1. TlPt₂S₃ in P-3m1, trigonal: HSE06 + spin-orbit coupling undoped conductivity over relaxation time (900 K) 0.0023 ×10¹⁸ per Ω m s
2. BaSr₂(BO₃)₂ in C2/m, monoclinic: DFT-r2SCAN mean Bader basin volume (Ba) 24.3 Å³, mean Bader basin volume (Sr) 17.4 Å³, mean Bader basin volume (B) 1.7 Å³, mean Bader basin volume (O) 16.2 Å³